Simulation summary

Task: estimate the r2SCAN result for a Lu2Cu2Sn(110) slab (space group P4/mbm, No. 127).
Answer: surface energy 1.38 J m-2

Q: What does r2SCAN give for a Hf9Ta7N24(10-1) slab (space group C2, No. 5)?
A: The surface energy is 1.72 J m-2.